Li2GdYF8 in I-4 by r²SCAN → separation of the valence-band edges of the two spin channels 0.37 eV